DFT results

According to an independent-particle absorption spectrum (r2SCAN, shifted to HSE06's gap), O$_{6}$Sc$_{3}$Y [P2$_{1}$/m, No. 11] has a calculated height of the onset of absorption above the band gap of 0.76 eV.
At the an independent-particle absorption spectrum (r2SCAN, shifted to HSE06's gap) level, MoO$_{4}$Sc [P$\bar{1}$, No. 2] shows a calculated height of the onset of absorption above the band gap of 0.01 eV, a birefringence at 589 nm of 1.017 and a refractive index at 589 nm of 2.99.